Computed values

Compound & Symmetry & Method & Result \\
\hline
Pt$_5$AgSi & P4/mmm & DFT-r2SCAN & E$_{hull}$ 52 meV/atom; crystal binding energy relative to isolated atoms 5.45 eV atom⁻¹; electronic DOS g(E$_F$) 0.73 per eV per atom; bare Sommerfeld coefficient 11.97 mJ/(mol K²); theoretical density 16.87 g/cm^3; formation energy with SOC -0.288 eV atom⁻¹ \\
Ti$_6$ZnSe$_2$ & P$\bar{6}$2m & DFT-r2SCAN & E$_{hull}$ 43 meV/atom; crystal binding energy relative to isolated atoms 4.49 eV atom⁻¹; electronic DOS g(E$_F$) 0.39 per eV per atom; bare Sommerfeld coefficient 8.37 mJ/(mol K²); theoretical density 5.88 g/cm^3 \\